First-principles data

Ba3SiI2 [Fddd]; DFT (r2SCAN); total spin moment per formula unit 0.00 μB
Co2Cu2Ni3 [C2/m]; WC (remark: another spin order may be lower); total spin moment per formula unit 4.71 μB